First-principles data

Formula & Space group & Method & Remark & Result & experimental value \\
\hline
ZrTe5 (zirconium pentatelluride) & Cm, no. 8 & r2SCAN+rVV10 & - & band gap pressure coefficient -82.5 meV/GPa; calculated band-gap deformation potential dE_g/d ln V 1.63 eV; calculated rate of change of the minimum vertical gap with the natural logarithm of volume -0.24 eV; bulk modulus −V(∂P/∂V) 19.8 GPa & - \\
MgNiF4 & I41md & r2SCAN+U & - & band gap pressure coefficient 8.2 meV/GPa; calculated band-gap deformation potential dE_g/d ln V -0.94 eV; calculated rate of change of the minimum vertical gap with the natural logarithm of volume -0.94 eV; normalized volume derivative of the magnetic moment, (V/M)(dM/dV) 0.02; bulk modulus −V(∂P/∂V) 114 GPa & - \\
K3Al2(PO4)3 & Pna21 & DFT (r2SCAN) & - & band gap pressure coefficient 113 meV/GPa; calculated band-gap deformation potential dE_g/d ln V -3.75 eV; calculated rate of change of the minimum vertical gap with the natural logarithm of volume -3.75 eV; bulk modulus −V(∂P/∂V) 33.1 GPa & - \\
LiSr2NH2 & Pnma, no. 62 & DFT (r2SCAN) & - & band gap pressure coefficient 16.7 meV/GPa; calculated band-gap deformation potential dE_g/d ln V -0.52 eV; calculated rate of change of the minimum vertical gap with the natural logarithm of volume -1.50 eV; bulk modulus −V(∂P/∂V) 31.4 GPa & - \\
Ni(BF4)F & C2/c & r2SCAN+U & - & band gap pressure coefficient 11.8 meV/GPa; calculated band-gap deformation potential dE_g/d ln V -0.37 eV; calculated rate of change of the minimum vertical gap with the natural logarithm of volume -0.65 eV; normalized volume derivative of the magnetic moment, (V/M)(dM/dV) 0.00; bulk modulus −V(∂P/∂V) 31.5 GPa & - \\
C12H16Br2CuN4O2 & P-1, no. 2 & r2SCAN+rVV10 & - & band gap pressure coefficient -67.1 meV/GPa; calculated band-gap deformation potential dE_g/d ln V 0.83 eV; calculated rate of change of the minimum vertical gap with the natural logarithm of volume 0.74 eV; bulk modulus −V(∂P/∂V) 12.4 GPa & - \\
RuSbO4 & P21/c, no. 14 & DFT (r2SCAN) & - & band gap pressure coefficient -3.2 meV/GPa; calculated band-gap deformation potential dE_g/d ln V 0.73 eV; calculated rate of change of the minimum vertical gap with the natural logarithm of volume 0.27 eV; normalized volume derivative of the magnetic moment, (V/M)(dM/dV) 0.66; bulk modulus −V(∂P/∂V) 226 GPa & - \\
MoF5 & C2/m & r2SCAN+U+rVV10 & - & band gap pressure coefficient -43.9 meV/GPa; calculated band-gap deformation potential dE_g/d ln V 0.75 eV; calculated rate of change of the minimum vertical gap with the natural logarithm of volume 0.76 eV; normalized volume derivative of the magnetic moment, (V/M)(dM/dV) 0.02; bulk modulus −V(∂P/∂V) 17.2 GPa & - \\
Ba2BiRuO6 & Fm-3m, no. 225 & DFT (r2SCAN) & - & band gap pressure coefficient -43.0 meV/GPa; calculated band-gap deformation potential dE_g/d ln V 5.98 eV; calculated rate of change of the minimum vertical gap with the natural logarithm of volume 5.53 eV; normalized volume derivative of the magnetic moment, (V/M)(dM/dV) 0.10; bulk modulus −V(∂P/∂V) 139 GPa & - \\
6H-zinc sulfide & - & DFT (r2SCAN) & - & band gap pressure coefficient 58.8 meV/GPa; calculated band-gap deformation potential dE_g/d ln V -4.62 eV; calculated rate of change of the minimum vertical gap with the natural logarithm of volume -4.62 eV; bulk modulus −V(∂P/∂V) 78.5 GPa & ZnS (phase not stated): bulk modulus 77.6 GPa; ZnS (zinc-blende, F-43m): pressure slope of the gap 67.2 meV/GPa (298 K, direct gap, linear coefficient of quadratic fit, optical absorption) \\
RhTe6I3 & R-3c & r2SCAN+rVV10 & - & band gap pressure coefficient -65.4 meV/GPa; calculated band-gap deformation potential dE_g/d ln V 1.22 eV; calculated rate of change of the minimum vertical gap with the natural logarithm of volume 1.22 eV; bulk modulus −V(∂P/∂V) 18.7 GPa & - \\
CaFe2O4-type BaHo2O4 & - & DFT (r2SCAN) & 4f levels left out & band gap pressure coefficient 3.1 meV/GPa; calculated band-gap deformation potential dE_g/d ln V -0.40 eV; calculated rate of change of the minimum vertical gap with the natural logarithm of volume -0.40 eV; bulk modulus −V(∂P/∂V) 129 GPa & - \\
ZnAl2Se4 (zinc aluminum selenide) & I-42m, no. 121 & DFT (r2SCAN) & - & band gap pressure coefficient 84.3 meV/GPa; calculated band-gap deformation potential dE_g/d ln V -3.89 eV; calculated rate of change of the minimum vertical gap with the natural logarithm of volume -3.89 eV; bulk modulus −V(∂P/∂V) 46.1 GPa & ZnAl2Se4 (defect chalcopyrite, I-4): bulk modulus 43.7 GPa (second-order Birch-Murnaghan fit, high-pressure X-ray diffraction) \\
Na4AgBr5 & Immm, no. 71 & r2SCAN+rVV10 & - & band gap pressure coefficient 39.5 meV/GPa; calculated band-gap deformation potential dE_g/d ln V -1.11 eV; calculated rate of change of the minimum vertical gap with the natural logarithm of volume -2.19 eV; bulk modulus −V(∂P/∂V) 28.1 GPa & - \\
Ba7Ca2Mn3V2O20 & R-3m, no. 166 & r2SCAN+U & - & band gap pressure coefficient -16.6 meV/GPa; calculated band-gap deformation potential dE_g/d ln V 1.58 eV; calculated rate of change of the minimum vertical gap with the natural logarithm of volume 1.60 eV; normalized volume derivative of the magnetic moment, (V/M)(dM/dV) 0.29; bulk modulus −V(∂P/∂V) 95.3 GPa & - \\
Na2Sn(C2O4)2 & C2/c, no. 15 & DFT (r2SCAN) & - & band gap pressure coefficient -46.6 meV/GPa; calculated band-gap deformation potential dE_g/d ln V 1.18 eV; calculated rate of change of the minimum vertical gap with the natural logarithm of volume 1.45 eV; bulk modulus −V(∂P/∂V) 25.4 GPa & - \\
BaZnZr2N4 & Cmcm, no. 63 & DFT (r2SCAN) & - & band gap pressure coefficient -11.1 meV/GPa; calculated band-gap deformation potential dE_g/d ln V 1.81 eV; calculated rate of change of the minimum vertical gap with the natural logarithm of volume 1.94 eV; bulk modulus −V(∂P/∂V) 163 GPa & - \\
ordered In0.125Ga0.875N & Cm, no. 8 & DFT (r2SCAN) & - & band gap pressure coefficient 31.9 meV/GPa; calculated band-gap deformation potential dE_g/d ln V -5.96 eV; bulk modulus −V(∂P/∂V) 187 GPa & - \\
MgMnTe4 & P21/c, no. 14 & r2SCAN+rVV10 & - & band gap pressure coefficient -84.5 meV/GPa; calculated band-gap deformation potential dE_g/d ln V 3.79 eV; calculated rate of change of the minimum vertical gap with the natural logarithm of volume 3.22 eV; normalized volume derivative of the magnetic moment, (V/M)(dM/dV) 0.19; bulk modulus −V(∂P/∂V) 44.8 GPa & - \\
BaGeO2S & Cmcm, no. 63 & DFT (r2SCAN) & - & band gap pressure coefficient 57.0 meV/GPa; calculated band-gap deformation potential dE_g/d ln V -2.85 eV; calculated rate of change of the minimum vertical gap with the natural logarithm of volume -2.85 eV; bulk modulus −V(∂P/∂V) 50.1 GPa & - \\
MnFeCl4 & C2/m, no. 12 & r2SCAN+U+rVV10 & - & band gap pressure coefficient -51.4 meV/GPa; calculated band-gap deformation potential dE_g/d ln V 1.11 eV; calculated rate of change of the minimum vertical gap with the natural logarithm of volume 0.96 eV; normalized volume derivative of the magnetic moment, (V/M)(dM/dV) 0.01; bulk modulus −V(∂P/∂V) 21.5 GPa & - \\
C14H14BrFO & P1, no. 1 & r2SCAN+rVV10 & - & band gap pressure coefficient -60.2 meV/GPa; calculated band-gap deformation potential dE_g/d ln V 0.76 eV; calculated rate of change of the minimum vertical gap with the natural logarithm of volume 1.08 eV; bulk modulus −V(∂P/∂V) 12.7 GPa & - \\
Mg2Mn2Ta2O9 & P-3c1, no. 165 & r2SCAN+U & - & band gap pressure coefficient -36.7 meV/GPa; calculated band-gap deformation potential dE_g/d ln V 5.92 eV; calculated rate of change of the minimum vertical gap with the natural logarithm of volume 5.79 eV; normalized volume derivative of the magnetic moment, (V/M)(dM/dV) 0.12; bulk modulus −V(∂P/∂V) 161 GPa & - \\
Cs2Sb4O11 & C2/m, no. 12 & DFT (r2SCAN) & - & band gap pressure coefficient 88.3 meV/GPa; calculated band-gap deformation potential dE_g/d ln V -7.64 eV; calculated rate of change of the minimum vertical gap with the natural logarithm of volume -7.76 eV; bulk modulus −V(∂P/∂V) 86.5 GPa & - \\